First-principles data

With PBEsol+SOC, we obtain for Br substituting for Si in C40 CrSi2 (P6222) (1 in 18) (remark: doubtful: the moment doesn't fit the electron count, so bands are partly filled on this k-mesh) a total spin moment per cell of 1.149 μ_B, a largest single-site spin moment (m_max) of 0.301 μ_B and a max. abs. orbital moment on a single atom of 0.002 μ_B.
With DFT (PBEsol), we obtain for a Bi dopant on a Se site (Bi_Se) (site 3 of 3) in Cs2La2SSe3 (P3m1) (1 in 12) a total spin moment per cell of 1 μ_B and a largest single-site spin moment (m_max) of 0.451 μ_B.